First-principles data

Sr₈Ir₄CoPt₃ [No. 160] / DFT (PBEsol) / unit cell volume (hexagonal axes, Z = 3): 1529 Å³
Ta₂WMo [No. 225] / DFT (r2SCAN) / unit cell volume: 267.4 Å³ / number of formula units Z: 4 / volume per atom: 16.71 Å³
Nb₇Fe₆ μ phase / MACE-MPA-0 (machine-learned potential) / cell volume (hexagonal axes, 39 atoms): 577.8 Å³
SrMg₂Lu [No. 123] / DFT (r2SCAN) / unit cell volume: 123.0 Å³ / number of atoms in the cell: 4 / volume per atom: 30.74 Å³
Cu₂Sn₂O₅ [No. 1] / r²SCAN+rVV10 / conventional cell volume: 884.9 Å³ / number of atoms in the cell: 72 / volume per atom: 12.29 Å³
CoNi₂PtN [No. 123] / DFT (r2SCAN) / unit cell volume: 54.15 Å³ / number of formula units Z: 1 / volume per atom: 10.83 Å³
Lu₂FeAs₂ [No. 36] / DFT (PBE) / unit cell volume (20 atoms): 391.6 Å³
AlMo₄N₅ [No. 186] / DFT (r2SCAN) / conventional cell volume (Z = 8): 775.2 Å³
CaIn2SnO6 [R3] / HISS / unit cell volume (hexagonal axes): 381.8 Å³ / number of formula units Z: 3
ordered Mg₂Sn₀.₅Si₀.₅O₄ [No. 216] / MACE-MPA-0 (machine-learned potential) / volume of the conventional unit cell (56 atoms): 605.2 Å³
HgCd₂SSe₂ [No. 44] / DFT (r2SCAN) / unit cell volume: 334.5 Å³ / number of formula units Z: 2
Cd₅Be₃S₇Te [No. 8] / DFT (r2SCAN) / cell volume (Z = 2): 695.2 Å³ / volume per atom: 21.72 Å³
EuIrGe₂ [No. 166] / DFT (PBEsol) / unit cell volume (hexagonal axes): 229.2 Å³ / number of formula units Z: 3 / volume per atom: 19.10 Å³
Be15Al2Si15P32 [P-4] / LAK / unit-cell volume (64 atoms): 1098 Å³
Na₂Li₂PbO₄ [No. 63] / DFT (r2SCAN) / unit cell volume (Z = 4): 472.7 Å³ / volume per atom: 13.13 Å³
Ca₂RhNiZn [No. 8] / DFT (r2SCAN) / volume of the unit cell (10 atoms): 194.5 Å³ / volume per atom: 19.45 Å³